DFT results

[r2SCAN+rVV10] La3BiSe3 (space group Pm-3m): unit cell volume = 242.8 Å³, number of atoms in the cell = 7
[DFT-r2SCAN] monoclinic Cd3PbSe4Sn2Te2 (space group C2): unit cell volume = 654.4 Å³, number of atoms in the cell = 24, volume per atom = 27.27 Å³